DFT results

At the PET-OMAD-S (machine-learned potential) level, Sn3GeSi3 [Cm] (sheared by +0.75% between the [001] and [010] axes) shows an energy relative to the unstrained cell of 0.137 meV/atom and a shear stress of 0.223 GPa.